DFT results

## Ca2LaMn2O7 [I4mm]
r2SCAN+U results
volume of the conventional unit cell (Z = 2): 286.6 Å³
volume per atom: 11.94 Å³

## P2O2F4 [Cm]
PBE+D3 results
volume of the conventional unit cell (Z = 2): 265.9 Å³
volume per atom: 16.62 Å³

## Ga7Al3 [C2/m]
r2SCAN results
volume of the conventional unit cell: 341.8 Å³
number of atoms in the cell: 20

## Zr4CoNi3Ge4 [I-42m]
SevenNet-0 (machine-learned potential) results
volume of the conventional unit cell: 381.4 Å³
number of atoms in the cell: 24